Calculated properties

tetragonal DyNbO4 by BSE on r²SCAN → linear dichroism of the O K edge 0.79 Mb, depth of the O K edge's first peak under the conduction band by the Bethe-Salpeter equation 2.0 eV